- Ba1 O6 Pb1 Te1 (#149), temperature: 300, grain: 20, mass of: Pb, mass: 72.6: Boltzmann equation in r2SCAN, with Pb's mass set to 72.6 share of the lattice thermal conductivity that is tunnelling between modes at 300 K by the Boltzmann equation in r2SCAN, with one element's mass changed 3.64 %, share of the heat-carrying phonons' scattering that is by four-phonon collisions at 300 K by the Boltzmann equation in r2SCAN, with one element's mass changed 7.4 %, free path beyond which half of the heat is carried at 300 K by the Boltzmann equation in r2SCAN, with one element's mass changed 21.8 nm, lattice thermal conductivity along a at 300 K by the Boltzmann equation in r2SCAN, with one element's mass changed 4.67 W/(m K), lattice thermal conductivity along b at 300 K by the Boltzmann equation in r2SCAN, with one element's mass changed 4.67 W/(m K), lattice thermal conductivity along c at 300 K by the Boltzmann equation in r2SCAN, with one element's mass changed 2.99 W/(m K)
- wurtzite-derived Zn2PN3, temperature: 300, mass of: P, mass: 65.4: Boltzmann equation in r2SCAN, with P's mass set to 65.4 share of the lattice thermal conductivity that is tunnelling between modes at 300 K by the Boltzmann equation in r2SCAN, with one element's mass changed 0.67 %, share of the heat-carrying phonons' scattering that is by four-phonon collisions at 300 K by the Boltzmann equation in r2SCAN, with one element's mass changed 4.3 %, free path beyond which half of the heat is carried at 300 K by the Boltzmann equation in r2SCAN, with one element's mass changed 279.5 nm, lattice thermal conductivity along a at 300 K by the Boltzmann equation in r2SCAN, with one element's mass changed 28.48 W/(m K), lattice thermal conductivity along b at 300 K by the Boltzmann equation in r2SCAN, with one element's mass changed 28.58 W/(m K), lattice thermal conductivity along c at 300 K by the Boltzmann equation in r2SCAN, with one element's mass changed 33.54 W/(m K)
- Ca2SnO4 (Pbam), temperature: 300, mass of: Sn, mass: 40.0: Boltzmann equation in r2SCAN, with Sn's mass set to 40 share of the lattice thermal conductivity that is tunnelling between modes at 300 K by the Boltzmann equation in r2SCAN, with one element's mass changed 3.64 %, share of the heat-carrying phonons' scattering that is by four-phonon collisions at 300 K by the Boltzmann equation in r2SCAN, with one element's mass changed 7.1 %, free path beyond which half of the heat is carried at 300 K by the Boltzmann equation in r2SCAN, with one element's mass changed 24.7 nm, lattice thermal conductivity along a at 300 K by the Boltzmann equation in r2SCAN, with one element's mass changed 9.37 W/(m K), lattice thermal conductivity along b at 300 K by the Boltzmann equation in r2SCAN, with one element's mass changed 9.43 W/(m K), lattice thermal conductivity along c at 300 K by the Boltzmann equation in r2SCAN, with one element's mass changed 17.27 W/(m K)
- Hf1 O4 Sn1 (#31), temperature: 300, grain: 20, mass of: Sn, mass: 178.5: Boltzmann equation in r2SCAN, with Sn's mass set to 178.5 share of the lattice thermal conductivity that is tunnelling between modes at 300 K by the Boltzmann equation in r2SCAN, with one element's mass changed 2.20 %, share of the heat-carrying phonons' scattering that is by four-phonon collisions at 300 K by the Boltzmann equation in r2SCAN, with one element's mass changed 3.9 %, free path beyond which half of the heat is carried at 300 K by the Boltzmann equation in r2SCAN, with one element's mass changed 64.5 nm, lattice thermal conductivity along a at 300 K by the Boltzmann equation in r2SCAN, with one element's mass changed 36.61 W/(m K), lattice thermal conductivity along b at 300 K by the Boltzmann equation in r2SCAN, with one element's mass changed 20.84 W/(m K), lattice thermal conductivity along c at 300 K by the Boltzmann equation in r2SCAN, with one element's mass changed 22.12 W/(m K)
- CaCu2O4 (I41/a), temperature: 300, mass of: Ca, mass: 300.0: Boltzmann equation in r2SCAN, with Ca's mass set to 300 share of the lattice thermal conductivity that is tunnelling between modes at 300 K by the Boltzmann equation in r2SCAN, with one element's mass changed 2.39 %, share of the heat-carrying phonons' scattering that is by four-phonon collisions at 300 K by the Boltzmann equation in r2SCAN, with one element's mass changed 4.7 %, free path beyond which half of the heat is carried at 300 K by the Boltzmann equation in r2SCAN, with one element's mass changed 176.1 nm, lattice thermal conductivity along a at 300 K by the Boltzmann equation in r2SCAN, with one element's mass changed 9.65 W/(m K), lattice thermal conductivity along b at 300 K by the Boltzmann equation in r2SCAN, with one element's mass changed 9.65 W/(m K), lattice thermal conductivity along c at 300 K by the Boltzmann equation in r2SCAN, with one element's mass changed 12.01 W/(m K)